Calculated properties

Task: estimate the r2SCAN result for Y$_{3}$Au$_{2}$In (#123).
Answer: C$_{abs}$/V of a small sphere in water (400–700 nm) 19 μm²/μm³ and C$_{abs}$/V of a small sphere in water (700–1350 nm) 7.3 μm²/μm³

Q: What does r2SCAN give for Rh$_{9}$Ir$_{2}$Pd (#123)?
A: The C$_{abs}$/V of a small sphere in water (400–700 nm) is 6.5 μm²/μm³ and the C$_{abs}$/V of a small sphere in water (700–1350 nm) is 1.4 μm²/μm³.

Q: What does r2SCAN give for YScIr (#189)?
A: The C$_{abs}$/V of a small sphere in water (400–700 nm) is 14 μm²/μm³ and the C$_{abs}$/V of a small sphere in water (700–1350 nm) is 5.8 μm²/μm³.

Q: What does r2SCAN give for ordered W$_{0.375}$Mo$_{0.625}$ (#65)?
A: The C$_{abs}$/V of a small sphere in water (400–700 nm) is 9.3 μm²/μm³ and the C$_{abs}$/V of a small sphere in water (700–1350 nm) is 4.8 μm²/μm³.